Al2(CN2)3 (R-3c, rhombohedral)
functional: HSE06
conventional cell volume (hexagonal axes, Z = 6): 704.9 Å³
volume per atom: 10.68 Å³

CsLiSO (P3m1, trigonal)
functional: PBEsol
conventional cell volume (Z = 2): 197.0 Å³

C5H5N3O (P-1, triclinic)
functional: HSE06+D3
conventional cell volume (Z = 2): 267.4 Å³

NaInGeSe4 (P21)
functional: r2SCAN+rVV10
conventional cell volume: 836.4 Å³
number of formula units Z: 4

As2SSe2 (Immm, orthorhombic)
functional: r2SCAN
conventional cell volume (10 atoms): 221.6 Å³

CaMoNiP2 (I-4m2, tetragonal)
functional: r2SCAN
conventional cell volume: 171.8 Å³
number of atoms in the cell: 10

Li4PuO5 (I4/m)
functional: r2SCAN
conventional cell volume (Z = 2): 194.4 Å³

Cu3Ti3O8 (C2/m)
functional: r2SCAN+U
conventional cell volume (Z = 2): 444.4 Å³

Ta2VN3 (P-62m)
functional: r2SCAN
conventional cell volume: 64.92 Å³
number of formula units Z: 1
volume per atom: 10.82 Å³

Al6N5As (P31m, trigonal)
functional: MACE-MPA-0 (machine-learned potential)
conventional cell volume (12 atoms): 146.8 Å³

MnCo3Ga2 (P2/m, monoclinic)
functional: HSE06
remark: doubtful: it relaxed to a cell whose proportions differ from the given one's by over 8%
conventional cell volume (6 atoms): 79.00 Å³

YRhGa (Pnma, orthorhombic)
functional: r2SCAN
conventional cell volume: 226.0 Å³
number of formula units Z: 4
volume per atom: 18.83 Å³

Eu3Ni6Al2 (Im-3m)
functional: PBE+U
conventional cell volume (44 atoms): 757.7 Å³

YB2C2 (P4/mbm, tetragonal)
functional: r2SCAN
conventional cell volume: 101.9 Å³
number of atoms in the cell: 10
volume per atom: 10.19 Å³

BaZn3S4 (P3_121, trigonal)
functional: r2SCAN+rVV10
conventional cell volume: 536.2 Å³
number of atoms in the cell: 24
volume per atom: 22.34 Å³

NbV2Si (P4_2/mmc, tetragonal)
functional: r2SCAN
conventional cell volume (8 atoms): 113.4 Å³

Ti7Ge (Pm-3, cubic)
functional: PBEsol
conventional cell volume: 129.0 Å³
number of formula units Z: 1

B1 zirconium(III) nitride
functional: PBE
conventional cell volume (Z = 4): 96.94 Å³
volume per atom: 12.12 Å³

CsMn(CN)3 (Fm-3m)
functional: r2SCAN
conventional cell volume: 1016 Å³
number of atoms in the cell: 64

Ga5NAs4 (I-4m2, tetragonal)
functional: HSE06
conventional cell volume: 402.7 Å³
number of formula units Z: 2

AgIn2 (R3m, rhombohedral)
functional: PET-MAD-S 1.6 (machine-learned potential)
conventional cell volume (hexagonal axes): 204.4 Å³
number of atoms in the cell: 9

Ga3Al2AsSb4 (Imm2, orthorhombic)
functional: PET-OMAD-S (machine-learned potential)
conventional cell volume: 550.1 Å³
number of atoms in the cell: 20
volume per atom: 27.50 Å³

niobium(V) oxynitride (Pca2_1, orthorhombic)
functional: r2SCAN
conventional cell volume: 125.8 Å³
number of formula units Z: 4

BaAu5 (F-43m)
functional: LDA
conventional cell volume (24 atoms): 482.0 Å³

WCu3 (P-1, triclinic)
functional: r2SCAN
conventional cell volume: 1010 Å³
number of formula units Z: 20

Ba2IrAu (R3m)
functional: r2SCAN
conventional cell volume (hexagonal axes): 465.6 Å³
number of atoms in the cell: 12
volume per atom: 38.80 Å³

Zr2TaN3 (Immm, orthorhombic)
functional: MACE-MPA-0 (machine-learned potential)
conventional cell volume (Z = 2): 140.9 Å³

cadmium silicon diphosphide chalcopyrite
functional: r2SCAN
conventional cell volume: 339.8 Å³
number of atoms in the cell: 16
volume per atom: 21.24 Å³

RhPdAs (P-62m, hexagonal)
functional: r2SCAN
conventional cell volume (Z = 3): 133.7 Å³
volume per atom: 14.86 Å³

LiMgPdSn (F-43m, cubic)
functional: r2SCAN
conventional cell volume (16 atoms): 269.0 Å³

U3Pt7 (I4/mmm, tetragonal)
functional: r2SCAN
conventional cell volume (Z = 2): 380.0 Å³

CsKMg2Sb2 (P4mm, tetragonal)
functional: HSE06
conventional cell volume: 210.5 Å³
number of formula units Z: 1